Computed values

Mn₃GaC (Pm3̄m) by r2SCAN => formation energy per atom -0.16 eV/atom
BaBi₄O₆Br₂ (I4/mmm) by r2SCAN+rVV10 => formation energy per atom -1.54 eV/atom
CrTiO4 (Cmmm) by r2SCAN => formation energy per atom -2.72 eV/atom
yttrium orthoaluminate (YAlO₃) (Imma) by SevenNet-0 (machine-learned potential) => formation energy per atom -3.32 eV/atom; vs experimental value: YAlO3 (perovskite, Pnma): formation enthalpy -1813.4 kJ/mol (298 K)